Computed values

| Formula | Space group | Functional | Result |
|---|---|---|---|
| lithium pertechnetate | Fd$\bar{3}$m | GGA-PBEsol | unit cell volume (Z = 8) 644.6 Å³; volume per atom 13.43 Å³ |
| Zr3AlO | Pm-3m | r²SCAN | unit cell volume 87.35 Å³; number of atoms in the cell 5 |
| Y$_{4}$Co$_{2}$Pd | C2/m | PET-OMat-S (machine-learned potential) | unit cell volume (Z = 2) 307.4 Å³ |
| rock salt lead selenide | Fm$\bar{3}$m | r²SCAN+rVV10 | unit cell volume 231.9 Å³; number of atoms in the cell 8; volume per atom 28.99 Å³ |
| lithium trifluoroberyllate | P$\bar{4}$2$_{1}$c | r²SCAN+rVV10 | unit cell volume (40 atoms) 540.4 Å³; volume per atom 13.51 Å³ |
| Ga$_{2}$In$_{4}$P$_{5}$As | P3m1 | PET-OMAD-S (machine-learned potential) | unit cell volume (12 atoms) 289.0 Å³ |
| Co$_{3}$Al | P$\bar{3}$m1 | EAM (force field) | unit cell volume 46.32 Å³; number of atoms in the cell 4 |
| Ga3AlPAs3 | Pmm2 | HSE | unit cell volume 178.3 Å³; number of atoms in the cell 8 |